Calculated properties

With r2SCAN, we obtain for SrCaCu2 in #51 a net moment per formula unit of 0.00 μB.
With r2SCAN+rVV10, we obtain for Li2HfP2 in #164 a total spin moment per formula unit of 0.00 μB.
With r2SCAN, we obtain for cubic SRO in #221 a magnetic moment of 2.06 μB per formula unit.
With r2SCAN, we obtain for Mg3Ti4Co4Cu3Sb7 in #146 a magnetic moment of 0.00 μB per formula unit.
Calculations on Mg2Al2FeS6 in #12 with PBEsol+SOC (remark: another spin order may be lower) yield a magnetic moment of 4.00 μB per formula unit.
Calculations on La2Ni9Al in #65 with PBE yield a magnetic moment of 0.20 μB per formula unit.
Calculations on copper dichromate in #63 with r2SCAN+U yield a magnetic moment per formula unit of 0.00 μB.
Calculations on ScNiAl2 in #63 with r2SCAN yield a magnetic moment of 0.00 μB/formula unit.
With r2SCAN+D4, we obtain for W2MoB3 in #63 a magnetic moment of 0.00 μB/formula unit.
Calculations on MgAl6C3O4 in #146 with r2SCAN yield a total spin moment per formula unit of 0.00 μB.
With r2SCAN, we obtain for NiPd2Be3 in #164 a total magnetic moment of 0.00 μB per formula unit.
With vdW-DF2, we obtain for FeGa4Al in #140 a net magnetic moment of 1.22 μB/formula unit.